Computed values

We ran r2SCAN shifted to the HSE06 gap on CdHCl (space group P2$_1$/c) and found that its refractive index n (λ → ∞) is 2.01, its optical dielectric constant is 4.05, its refractive index n (λ = 589 nm) is 2.13, its birefringence Δn at long wavelengths is 0.230, its double refraction for 589 nm light is 0.351 and its photon energy hν at the 1 per micron onset of direct absorption is 2.68 eV.